Simulation summary

Crystal  Symmetry  Theory  Result
tetragonal Pt9Co2Cr  P4/mmm, #123  DFT-r2SCAN  volume of the unit cell (Z = 1) 175.2 Å³
orthorhombic W3Rh2O12  Cmm2, #35  DFT-r2SCAN  volume of the unit cell (34 atoms) 392.0 Å³; volume per atom 11.53 Å³